DFT results

Calculations on CdS2O6F2 (P-3) with r2SCAN+rVV10 yield a volume of the conventional unit cell (11 atoms) of 157.0 Å³.
Calculations on cubic NbPt₃ (Pm3̄m) with DFT (PBEsol) yield a volume of the conventional unit cell of 61.60 Å³, a number of atoms in the cell of 4 and a volume per atom of 15.40 Å³.
Calculations on Mn3(P2O7)2 (P21/c) with r2SCAN+U yield a volume of the conventional unit cell (42 atoms) of 509.9 Å³.
With MACE-MPA-0 (machine-learned potential), we obtain for tetragonal YPdTlO₄ (I4mm) a volume of the conventional unit cell (14 atoms) of 187.3 Å³ and a volume per atom of 13.38 Å³.
Calculations on cubic Al (Im3̄m) with DFT (PBE) yield a volume of the conventional unit cell (2 atoms) of 33.82 Å³.
With PET-OMat-S (machine-learned potential), we obtain for ZrTiGeSi3 (C2) a volume of the conventional unit cell of 191.9 Å³ and a number of formula units Z of 2.
Calculations on rhombohedral Al₂PAs (R3̄m) with GFN1-xTB (tight binding) yield a volume of the conventional unit cell (hexagonal axes) of 201.4 Å³, a number of formula units Z of 3 and a volume per atom of 16.79 Å³.
With MACE-MPA-0 (machine-learned potential), we obtain for RuCu (P3m1) a volume of the conventional unit cell of 105.1 Å³, a number of atoms in the cell of 8 and a volume per atom of 13.14 Å³.